First-principles data

orthorhombic BaCa<sub>5</sub>Mg<sub>6</sub> (space group Cmmm) by r²SCAN -> unscreened plasma energy of free electrons 3.79 eV, least unscreened plasma energy over polarisations 3.46 eV, lowest plasmon 9.46 eV, plasmonic quality −ε1/ε2 at 633 nm 0.50, sunlight absorbed by an opaque piece 32 %, daylight through a 10 nm film 39 %
orthorhombic AuCaIn<sub>4</sub> (space group Pmma) by r²SCAN -> unscreened plasma energy of free electrons 4.93 eV, least unscreened plasma energy over polarisations 4.51 eV, lowest plasmon 11.00 eV, plasmonic quality −ε1/ε2 at 633 nm 0.56, sunlight absorbed by an opaque piece 25 %, daylight through a 10 nm film 17 %
Hf2PdSi2 (space group P4/mbm) by r²SCAN -> unscreened plasma energy of free electrons 2.82 eV, least unscreened plasma energy over polarisations 2.61 eV, lowest plasmon 18.92 eV, sunlight absorbed by an opaque piece 48 %, daylight through a 10 nm film 27 %, width of hyperbolic range 0.00 eV
tetragonal AsCu<sub>2</sub>La<sub>2</sub>O<sub>2</sub>Te (space group P4mm) by r²SCAN -> unscreened plasma energy of free electrons 2.36 eV, least unscreened plasma energy over polarisations 0.43 eV, lowest plasmon 1.39 eV, width of clear window above plasmon 0.87 eV, sunlight absorbed by an opaque piece 68 %, daylight through a 10 nm film 78 %